Computed values

compound & symmetry & functional & result \\
\hline
monoclinic ordered Hg0.5Cd0.5As2 & Pc & r2SCAN+rVV10 & unit cell volume 323.9 Å³; number of atoms in the cell 12 \\
tetragonal BaMgO2 (barium magnesium oxide) & P4/nmm & rigid-ion Morse (force field) & unit cell volume (8 atoms) 121.7 Å³ \\
monoclinic SrTiNb2N5 (strontium titanium niobium nitride) & P21/m & r2SCAN+rVV10 & unit cell volume 944.6 Å³; number of atoms in the cell 72; volume per atom 13.12 Å³ \\
trigonal Sn3TaSSe7 & P3m1 & DFT-LDA & unit cell volume 279.5 Å³; number of formula units Z 1; volume per atom 23.29 Å³ \\
LiNbO3 & Pm-3m & r2SCAN meta-GGA & unit cell volume 60.74 Å³; number of atoms in the cell 5; volume per atom 12.15 Å³ \\
trigonal LaGeNbO6 & P-31c & HSE06 hybrid DFT & unit cell volume 236.8 Å³; number of atoms in the cell 18; volume per atom 13.15 Å³ \\
monoclinic NbTaZr2O8F2 & P2 & r2SCAN meta-GGA & unit cell volume (14 atoms) 186.1 Å³ \\
triclinic C14H16N2O2S & P-1 & r2SCAN+rVV10 & unit cell volume 625.1 Å³; number of atoms in the cell 70 \\